DFT results

Cu₇In (space group No. 225); LDA (VWN); density of states within about 0.2 eV of the Fermi energy 0.240 states/eV per atom
BaZrO3 (space group Imma), electrons; HSE06+SOC; thermopower at 900 K for a doping level of 1e+18 cm⁻³ -689 μV/K; thermopower at 900 K for a doping level of 1e+19 cm⁻³ -491 μV/K; thermopower at 900 K for a doping level of 1e+20 cm⁻³ -297 μV/K; thermopower at 900 K for a doping level of 1e+21 cm⁻³ -129 μV/K